First-principles data

crystal & symmetry & theory & result \\
\hline
monoclinic PbCoTe$_{2}$O$_{6}$ & P2$_{1}$, No. 4 & r2SCAN+U & conventional cell volume 317.0 Å³; number of formula units Z 2 \\
Li2Co3BiO8 & R-3m & PET-MAD-S 1.6 (machine-learned potential) & volume of the conventional unit cell (hexagonal axes) 423.9 Å³; number of formula units Z 3 \\
hexagonal Au$_{2}$PtPd & P-6m2, No. 187 & EAM (force field) & cell volume 63.94 Å³; number of atoms in the cell 4 \\
tetragonal Al$_{3}$InRh$_{4}$ & P4/mmm, No. 123 & DFT (PBEsol) & cell volume 111.8 Å³; number of formula units Z 1 \\